Sc<sub>3</sub>ZnC (scandium zinc carbide) [Pm-3m, No. 221] / r2SCAN / shear modulus 74 GPa / elastic modulus 178 GPa
intermetallic BaIn<sub>3</sub>Sn [Imm2, No. 44] / r2SCAN / shear modulus 10.3 GPa / elastic modulus 28.5 GPa / Poisson's ratio 0.38 / crystal density 6.40 g cm⁻³ / bulk modulus B 39.6 GPa / elastic anisotropy index Aᵁ 13